Simulation summary

formula; space group; functional; result
ordered In₀.₅Ga₀.₅Te; Pbca; r2SCAN; "volume of the conventional unit cell 1109 Å³; number of atoms in the cell 32"
Pt6CoPdSi8; Pm; PBE; "volume of the conventional unit cell 237.5 Å³; number of atoms in the cell 16; volume per atom 14.84 Å³"